compound; space group; theory; result
K2CaSiO4; I-4; DFT-r2SCAN; "cell volume 263.8 Å³; number of formula units Z 2; volume per atom 16.49 Å³"
TiW2AlCo8; No. 156; SevenNet-l3i5 (machine-learned potential); "cell volume V 144.5 Å³; number of formula units Z 1; volume per atom 12.05 Å³"
La3BN3; P4/mmm; DFT-r2SCAN; "volume of the unit cell (Z = 1) 115.5 Å³; volume per atom 16.50 Å³"
InGa4PAs4; No. 160; PET-OMAD-S (machine-learned potential); cell volume V (hexagonal axes, 30 atoms) 697.5 Å³
VSi3C4; P3m1; MACE-MPA-0 (machine-learned potential); "cell volume 86.91 Å³; number of atoms in the cell 8"
hcp elemental cadmium; -; r2SCAN+D3(BJ); volume of the unit cell (2 atoms) 42.44 Å³
α-germanium(II) telluride; -; DFT (LDA); unit-cell volume (hexagonal axes, Z = 3) 156.4 Å³
InGa2N3; No. 156; DFT-PBE; "cell volume V (6 atoms) 78.96 Å³; volume per atom 13.16 Å³"
YZrPd6; No. 123; DFT-r2SCAN; "cell volume 132.3 Å³; number of atoms in the cell 8"
Cd6S3SeTe2; No. 25; Stillinger-Weber (force field); "conventional cell volume (12 atoms) 337.4 Å³; volume per atom 28.12 Å³"
orthorhombic lanthanum scandium oxide; -; DFT-HSE06; "unit-cell volume 265.0 Å³; number of atoms in the cell 20"
Hf2CH2; No. 164; DFT-r2SCAN; "cell volume (5 atoms) 50.80 Å³; volume per atom 10.16 Å³"
ReSeS; P-3m1; r2SCAN+D3(BJ); "unit cell volume (12 atoms) 230.8 Å³; volume per atom 19.23 Å³"
CoNi3Al8; No. 123; DFT (LDA); "unit cell volume (Z = 1) 173.7 Å³; volume per atom 14.48 Å³"
TlW2SbO8; No. 2; DFT-r2SCAN; unit cell volume (24 atoms) 376.1 Å³
VZr2CN2; No. 156; DFT-PBE; cell volume V (Z = 1) 67.45 Å³
MgMnPt6; No. 123; DFT-r2SCAN; "cell volume V (8 atoms) 120.3 Å³; volume per atom 15.04 Å³"
Bi2Cl; No. 62; HSEsol; "unit-cell volume (24 atoms) 811.9 Å³; volume per atom 33.83 Å³"
Cs2HfGe3O9; No. 176; DFT-r2SCAN; conventional cell volume (30 atoms) 500.7 Å³
Co9Cu; Amm2; DFT-PBE; "volume of the conventional unit cell 219.0 Å³; number of atoms in the cell 20"
NbMoC2; No. 25; DFT-PBEsol; "unit-cell volume 42.93 Å³; number of atoms in the cell 4; volume per atom 10.73 Å³"
CuTeSeCl; No. 14; rVV10; "unit cell volume 416.4 Å³; number of formula units Z 4"
Ti2Hf3Nb2C7; No. 44; DFT-PBEsol; "unit cell volume (28 atoms) 313.9 Å³; volume per atom 11.21 Å³"
BiSeCl; P21/m; vdW-DF2; "unit-cell volume 198.2 Å³; number of atoms in the cell 6"